First-principles data

Compound & Symmetry & Method & Remark & Result \\
\hline
V2S3Se & P3m1 & PBE+D3(BJ) & another spin order may be lower & net magnetic moment 1.55 μB per formula unit \\
HgCd2O3 & R-3m & r2SCAN & - & magnetic moment per formula unit 0.00 μB \\
InMoO & P-421m & r2SCAN & - & total spin moment per formula unit 0.04 μB \\
KAlTaN3 & Cc & r²SCAN+rVV10 & - & total magnetic moment 0.00 μB per formula unit \\
Ti2MoFe & Fm-3m & r2SCAN & the magnetic order is undecided & net magnetic moment 1.2 μB per formula unit \\
NiAg6Au17 & Immm & r2SCAN & the magnetic order is undecided & total magnetic moment 0.10 μB per formula unit \\
MgNiGa5 & P4/mmm & r2SCAN & - & magnetic moment per formula unit 0.00 μB \\
VTcB2 & Imma & r2SCAN & - & net moment 0.00 μB per formula unit \\
Zn6Bi & P-3 & r2SCAN & - & net magnetic moment 0.00 μB per formula unit \\
Rb3PO2S2 & Pnma & r²SCAN+rVV10 & - & total magnetic moment 0.00 μB/formula unit \\
FePd3 & P4/mmm & HSE06 & - & net magnetic moment 0.24 μB/formula unit \\
NiSbAsO6 & P312 & HSE06 & - & magnetic moment 0.00 μB/formula unit \\
CaY8Ni3F32 & C2/m & r²SCAN+U & the magnetic order is undecided & magnetic moment 2.00 μB per formula unit \\
Fe2NiGa & I4/mmm & BEEF-vdW & - & magnetic moment per formula unit 4.58 μB \\
YAuS2 & R-3m & r2SCAN & - & net magnetic moment per formula unit 0.00 μB \\
FeScO2(OH)2 & P21 & r2SCAN & - & net moment 0.00 μB/formula unit \\
Ti5Ag3 & P-4m2 & HSE06 & another spin order may be lower & net moment 6.34 μB/formula unit \\
Mg5Ga3 & P-31m & r2SCAN & - & magnetic moment 0.00 μB per formula unit \\
Zn15PdSn8O32 & C2/m & r²SCANh & - & magnetic moment 0.00 μB/formula unit \\
PbCaFeBiO6 & F-43m & PBE & another spin order may be lower & total magnetic moment 2.89 μB/formula unit \\
Rb2W4O13 & P21/c & r2SCAN & - & total magnetic moment 0.00 μB/formula unit \\
Ti3Pd5 & P4/mmm & r2SCAN & - & net magnetic moment 0.00 μB/formula unit \\
SrAg2PuF8 & Pmmm & r²SCAN+U & - & magnetic moment per formula unit 0.00 μB \\
TlF2 & C2/c & r²SCAN+rVV10 & - & magnetic moment 0.00 μB/formula unit \\